First-principles data

With r2SCAN meta-GGA, we obtain for an interstitial sulfur atom in orthorhombic Zr4SiN2 in Cmcm, #63 a single-atom sulfur binding energy in the host of -1.73 eV, a partial atomic volume of a single added S atom of 15.8 Å^3 and a M_tot(host cell + one S atom) − M_tot(host cell) of 0.00 μB.